Computed values

Task: estimate the r2SCAN meta-GGA result for Mn2Pt2Cu3 (space group C2/m, no. 12).
Answer: volume of the unit cell 189.7 Å³ and number of atoms in the cell 14

Task: estimate the DFT (PBE) result for MgCoAl2 (space group Cmcm, no. 63).
Answer: cell volume (Z = 4) 252.5 Å³